Calculated properties

tetragonal InSbO3 (P41) by r2SCAN+rVV10 => unit-cell volume (20 atoms) 309.6 Å³
rhombohedral Ge3Pb5 (R3m) by PBEsol => unit-cell volume (hexagonal axes) 811.3 Å³, number of formula units Z 3
orthorhombic NbNiGe (Pnma) by PET-MAD-S 1.6 (machine-learned potential) => unit-cell volume 170.0 Å³, number of formula units Z 4
orthorhombic ordered KBr0.25Cl0.75 (Cmmm) by r2SCAN+rVV10 => unit-cell volume 503.5 Å³, number of atoms in the cell 16
BaSrTiO4 (I4mm) by rigid-ion Morse (force field) => unit-cell volume (14 atoms) 204.5 Å³
trigonal Rb2ZrI6 (P-3m1) by r2SCAN+rVV10 => unit-cell volume (9 atoms) 375.4 Å³, volume per atom 41.71 Å³
BaMnO2 (Cmcm) by PBEsol => unit-cell volume (16 atoms) 261.5 Å³
Ba2FeI6 (Fm-3m) by LDA => unit-cell volume 1166 Å³, number of formula units Z 4, volume per atom 32.39 Å³